DFT results

Formula, Symmetry, Theory, Result
ZrPt3Al2, "P63/mmc, No. 194", r2SCAN, "unscreened free-electron (Drude) plasma energy 4.12 eV; minimum principal-axis bare plasma energy ħω_p,min 3.45 eV; lowest bulk plasmon energy 17.18 eV; solar energy absorption of an opaque layer 49 %; VLT (10 nm film) 34 %; spectral extent of optical hyperbolicity 0.00 eV"
ScHf3Ir2, "Pmc21, No. 26", r2SCAN, "unscreened free-electron (Drude) plasma energy 2.72 eV; minimum principal-axis bare plasma energy ħω_p,min 2.23 eV; lowest bulk plasmon energy 15.08 eV; solar energy absorption of an opaque layer 51 %; VLT (10 nm film) 26 %; spectral extent of optical hyperbolicity 0.00 eV"
CaMgCu2Si2, "P-3m1, No. 164", r2SCAN, "unscreened free-electron (Drude) plasma energy 4.88 eV; minimum principal-axis bare plasma energy ħω_p,min 4.42 eV; lowest bulk plasmon energy 1.87 eV; above-plasmon transparency window width 0.00 eV; solar energy absorption of an opaque layer 47 %; VLT (10 nm film) 40 %"
SrZrAs2, R-3m, r2SCAN+rVV10, "unscreened free-electron (Drude) plasma energy 1.94 eV; minimum principal-axis bare plasma energy ħω_p,min 1.65 eV; lowest bulk plasmon energy 15.75 eV; solar energy absorption of an opaque layer 59 %; VLT (10 nm film) 46 %; spectral extent of optical hyperbolicity 0.00 eV"
Y2ScGa, "P4/mmm, No. 123", r2SCAN, "unscreened free-electron (Drude) plasma energy 2.62 eV; minimum principal-axis bare plasma energy ħω_p,min 1.56 eV; lowest bulk plasmon energy 12.98 eV; solar energy absorption of an opaque layer 46 %; VLT (10 nm film) 26 %; spectral extent of optical hyperbolicity 0.00 eV"
SrIr4Zn8, I4/mmm, r2SCAN, "unscreened free-electron (Drude) plasma energy 5.32 eV; minimum principal-axis bare plasma energy ħω_p,min 4.36 eV; lowest bulk plasmon energy 13.48 eV; −ε′/ε″ (633 nm) 0.45; solar energy absorption of an opaque layer 39 %; VLT (10 nm film) 45 %"
CdBiSb, "C2/m, No. 12", r2SCAN+rVV10, "unscreened free-electron (Drude) plasma energy 6.80 eV; minimum principal-axis bare plasma energy ħω_p,min 6.40 eV; lowest bulk plasmon energy 12.65 eV; −ε′/ε″ (633 nm) 1.5; solar energy absorption of an opaque layer 17 %; VLT (10 nm film) 20 %"
LaRhSi2, "Cmcm, No. 63", r2SCAN, "unscreened free-electron (Drude) plasma energy 4.63 eV; minimum principal-axis bare plasma energy ħω_p,min 2.71 eV; lowest bulk plasmon energy 15.40 eV; solar energy absorption of an opaque layer 45 %; VLT (10 nm film) 31 %; spectral extent of optical hyperbolicity 0.00 eV"
Ag2Au3Sb, "Cmmm, No. 65", r2SCAN, "unscreened free-electron (Drude) plasma energy 6.37 eV; minimum principal-axis bare plasma energy ħω_p,min 5.91 eV; −ε′/ε″ (633 nm) 0.81; solar energy absorption of an opaque layer 27 %; VLT (10 nm film) 25 %; spectral extent of optical hyperbolicity 0.00 eV"
W2Pd3Pt4, "C2/m, No. 12", r2SCAN, "unscreened free-electron (Drude) plasma energy 3.64 eV; minimum principal-axis bare plasma energy ħω_p,min 2.99 eV; solar energy absorption of an opaque layer 38 %; VLT (10 nm film) 10 %; spectral extent of optical hyperbolicity 0.00 eV; mean imaginary dielectric constant ε₂ due to interband transitions at wavelengths of 800 to 2500 nm 42"
Hf4Ti3Nb, "Pmm2, No. 25", r2SCAN, "unscreened free-electron (Drude) plasma energy 2.69 eV; minimum principal-axis bare plasma energy ħω_p,min 2.42 eV; lowest bulk plasmon energy 8.28 eV; −ε′/ε″ (633 nm) 0.09; solar energy absorption of an opaque layer 39 %; VLT (10 nm film) 17 %"
YMg4Pt15, "P4/mmm, No. 123", r2SCAN, "unscreened free-electron (Drude) plasma energy 4.83 eV; minimum principal-axis bare plasma energy ħω_p,min 3.94 eV; −ε′/ε″ (633 nm) 0.02; solar energy absorption of an opaque layer 33 %; VLT (10 nm film) 15 %; spectral extent of optical hyperbolicity 0.00 eV"
Zr5Ga, "P-62m, No. 189", r2SCAN, "unscreened free-electron (Drude) plasma energy 2.48 eV; minimum principal-axis bare plasma energy ħω_p,min 2.29 eV; lowest bulk plasmon energy 16.28 eV; −ε′/ε″ (633 nm) 0.19; solar energy absorption of an opaque layer 38 %; VLT (10 nm film) 17 %"
Y6CuTe5, C2/m, r2SCAN+rVV10, "unscreened free-electron (Drude) plasma energy 2.37 eV; minimum principal-axis bare plasma energy ħω_p,min 2.24 eV; lowest bulk plasmon energy 15.54 eV; solar energy absorption of an opaque layer 63 %; VLT (10 nm film) 58 %; spectral extent of optical hyperbolicity 0.00 eV"
CaIrGe, "P4/nmm, No. 129", r2SCAN, "unscreened free-electron (Drude) plasma energy 3.52 eV; minimum principal-axis bare plasma energy ħω_p,min 3.26 eV; lowest bulk plasmon energy 14.44 eV; solar energy absorption of an opaque layer 53 %; VLT (10 nm film) 30 %; spectral extent of optical hyperbolicity 0.00 eV"
LaYRh2B2N2, P4mm, r2SCAN, "unscreened free-electron (Drude) plasma energy 3.97 eV; minimum principal-axis bare plasma energy ħω_p,min 3.81 eV; lowest bulk plasmon energy 12.89 eV; solar energy absorption of an opaque layer 56 %; VLT (10 nm film) 33 %; spectral extent of optical hyperbolicity 0.00 eV"
Sr2Au6In, "P-3m1, No. 164", r2SCAN, "unscreened free-electron (Drude) plasma energy 4.85 eV; minimum principal-axis bare plasma energy ħω_p,min 3.65 eV; −ε′/ε″ (633 nm) 0.78; solar energy absorption of an opaque layer 31 %; VLT (10 nm film) 30 %; spectral extent of optical hyperbolicity 0.00 eV"
SrNbV2O8, P-3m1, r2SCAN+U, "unscreened free-electron (Drude) plasma energy 1.45 eV; minimum principal-axis bare plasma energy ħω_p,min 0.30 eV; lowest bulk plasmon energy 1.33 eV; above-plasmon transparency window width 2.41 eV; solar energy absorption of an opaque layer 81 %; VLT (10 nm film) 94 %"
CaCuN, "P4/mmm, No. 123", r2SCAN, "unscreened free-electron (Drude) plasma energy 1.61 eV; minimum principal-axis bare plasma energy ħω_p,min 0.99 eV; lowest bulk plasmon energy 5.01 eV; solar energy absorption of an opaque layer 70 %; VLT (10 nm film) 61 %; spectral extent of optical hyperbolicity 0.00 eV"
Y5BiP4, "R-3m, No. 166", r2SCAN, "unscreened free-electron (Drude) plasma energy 2.47 eV; minimum principal-axis bare plasma energy ħω_p,min 0.67 eV; lowest bulk plasmon energy 16.05 eV; solar energy absorption of an opaque layer 62 %; VLT (10 nm film) 40 %; spectral extent of optical hyperbolicity 0.13 eV"
Ti3Sn, "Pmmn, No. 59", r2SCAN, "unscreened free-electron (Drude) plasma energy 1.90 eV; minimum principal-axis bare plasma energy ħω_p,min 1.58 eV; lowest bulk plasmon energy 16.90 eV; solar energy absorption of an opaque layer 45 %; VLT (10 nm film) 24 %; spectral extent of optical hyperbolicity 0.00 eV"
TaVFe4, "F-43m, No. 216", r2SCAN, unscreened free-electron (Drude) plasma energy 3.13 eV; lowest bulk plasmon energy 9.69 eV; −ε′/ε″ (633 nm) 0.14; solar energy absorption of an opaque layer 39 %; VLT (10 nm film) 16 %; mean imaginary dielectric constant ε₂ due to interband transitions at wavelengths of 800 to 2500 nm 47
Hf4IrSi, P4/mcc, r2SCAN, "unscreened free-electron (Drude) plasma energy 2.59 eV; minimum principal-axis bare plasma energy ħω_p,min 2.28 eV; lowest bulk plasmon energy 16.31 eV; −ε′/ε″ (633 nm) 0.10; solar energy absorption of an opaque layer 42 %; VLT (10 nm film) 27 %"
CaMg2Zn, Cmcm, r2SCAN, "unscreened free-electron (Drude) plasma energy 5.07 eV; minimum principal-axis bare plasma energy ħω_p,min 4.45 eV; lowest bulk plasmon energy 10.59 eV; −ε′/ε″ (633 nm) 0.87; solar energy absorption of an opaque layer 25 %; VLT (10 nm film) 24 %"
La2AgO4, "I4/mmm, No. 139", r2SCAN, "unscreened free-electron (Drude) plasma energy 3.39 eV; minimum principal-axis bare plasma energy ħω_p,min 0.05 eV; lowest bulk plasmon energy 1.79 eV; threshold photon energy ħω_ib for interband absorption 3.62 eV; above-plasmon transparency window width 1.83 eV; solar energy absorption of an opaque layer 64 %"
Sc6CoP2, "P-62m, No. 189", r2SCAN, "unscreened free-electron (Drude) plasma energy 2.05 eV; minimum principal-axis bare plasma energy ħω_p,min 1.36 eV; lowest bulk plasmon energy 15.98 eV; solar energy absorption of an opaque layer 51 %; VLT (10 nm film) 31 %; spectral extent of optical hyperbolicity 0.00 eV"
Mg3In3Sn2, "Pmmm, No. 47", r2SCAN, "unscreened free-electron (Drude) plasma energy 7.94 eV; minimum principal-axis bare plasma energy ħω_p,min 7.03 eV; lowest bulk plasmon energy 12.03 eV; −ε′/ε″ (633 nm) 1.4; solar energy absorption of an opaque layer 15 %; VLT (10 nm film) 14 %"
Ca3Pd2Bi3, "Cmcm, No. 63", r2SCAN+rVV10, "unscreened free-electron (Drude) plasma energy 2.64 eV; minimum principal-axis bare plasma energy ħω_p,min 2.17 eV; lowest bulk plasmon energy 12.54 eV; solar energy absorption of an opaque layer 54 %; VLT (10 nm film) 31 %; spectral extent of optical hyperbolicity 0.00 eV"
Ca6ZnGa5, "Cmmm, No. 65", r2SCAN, "unscreened free-electron (Drude) plasma energy 5.60 eV; minimum principal-axis bare plasma energy ħω_p,min 4.94 eV; lowest bulk plasmon energy 11.43 eV; −ε′/ε″ (633 nm) 0.84; solar energy absorption of an opaque layer 31 %; VLT (10 nm film) 39 %"
PaTcH5, Immm, r2SCAN, "unscreened free-electron (Drude) plasma energy 1.93 eV; minimum principal-axis bare plasma energy ħω_p,min 0.86 eV; lowest bulk plasmon energy 16.46 eV; solar energy absorption of an opaque layer 55 %; VLT (10 nm film) 26 %; spectral extent of optical hyperbolicity 0.00 eV"
Ir2Zn3Ga, "C2/c, No. 15", r2SCAN, "unscreened free-electron (Drude) plasma energy 3.98 eV; minimum principal-axis bare plasma energy ħω_p,min 3.42 eV; lowest bulk plasmon energy 14.76 eV; −ε′/ε″ (633 nm) 0.18; solar energy absorption of an opaque layer 43 %; VLT (10 nm film) 38 %"
Tm2Pt, Pnma, r2SCAN, "unscreened free-electron (Drude) plasma energy 2.59 eV; minimum principal-axis bare plasma energy ħω_p,min 1.80 eV; lowest bulk plasmon energy 13.74 eV; solar energy absorption of an opaque layer 48 %; VLT (10 nm film) 27 %; spectral extent of optical hyperbolicity 0.00 eV"